DFT results

La₃HfP₄ (Cmmm) was studied in r²SCAN, where its N(EF) including spin-orbit coupling equals 0.24 per eV per atom and its cohesion energy calculated with SO coupling equals 5.55 eV per atom. Within r²SCAN, V2Re (I4/mmm) is found to have a N(EF) including spin-orbit coupling of 0.44 per eV per atom. Co₅Ir₄ (I4/mmm) was studied in r²SCAN, where its N(EF) including spin-orbit coupling equals 1.12 per eV per atom and its cohesion energy calculated with SO coupling equals 5.35 eV per atom. Within r²SCAN, Th₂Os₂Si₂C (C2/m) is found to have a N(EF) including spin-orbit coupling of 0.61 per eV per atom.